Simulation summary

r2SCAN+rVV10 predicts that chromium tin niobium oxide (CrSn2NbO6) (space group R3, rhombohedral) has a calculated lowest direct bandgap of 1.77 eV.